Simulation summary

We ran r2SCAN meta-GGA on the (010) surface of Si5As2 (Cmcm) and found that its valence band maximum below the vacuum level is 5.06 eV.
We ran HSE06 hybrid DFT on the (110) surface of NaCrSi2O6 (C2/c) (ending in O over CrO, from the bulk band edges) and found that its valence band maximum below the vacuum level is 7.58 eV.
We ran r2SCAN+rVV10 on the (021) surface of C2H4LiO5P (P21/c) (ending in half a plane of H over LiO, from the bulk band edges) and found that its valence band maximum below the vacuum level is 7.23 eV.
When the (10-11) surface of holmium aluminium borate (HoAl3(BO3)4) (R32) (O-terminated, with O and B beneath, from the bulk band edges) is calculated with HSE06 hybrid DFT (remark: 4f levels left out), the valence band maximum below the vacuum level is 8.70 eV.
When the (100) surface of sodium metathioantimonite (NaSbS2) (C2/m) is calculated with r2SCAN+rVV10, the valence band maximum below the vacuum level is 4.87 eV.
When the (001) surface of YPSe3S (P-1) (Se-terminated, with SeS beneath, from the bulk band edges) is calculated with r2SCAN+rVV10, the valence band maximum below the vacuum level is 6.10 eV.
When the (110) surface of SrTeO3·H2O (P2_1/c) (Te-terminated, with H beneath, from the bulk band edges) is calculated with r2SCAN+rVV10, the valence band maximum below the vacuum level is 6.21 eV.
When the (110) surface of melilite-type Ca2ZnSi2O7 (terminated by half a layer of Zn, with 2 O beneath, from the bulk band edges) is calculated with r2SCAN meta-GGA, the valence band maximum below the vacuum level is 6.45 eV.
When the (001) surface of BeTlBr3 (C2/m) (21.7 Å film) is calculated with r2SCAN meta-GGA, the valence band maximum below the vacuum level is 6.88 eV.
We ran HSE06 hybrid DFT on the (010) surface of Er(SeO3)Cl (Pnma) (ending in O over ErSeOCl, from the bulk band edges) (remark: 4f levels left out) and found that its valence band maximum below the vacuum level is 8.44 eV.
When the (100) surface of mullite-type Bi2Ga4O9 (Bi-terminated, with GaO beneath, from the bulk band edges) is calculated with r2SCAN meta-GGA, the valence band maximum below the vacuum level is 5.44 eV.
We ran r2SCAN+rVV10 on the (0001) surface of hexagonal boron nitride and found that its valence band maximum below the vacuum level is 6.09 eV.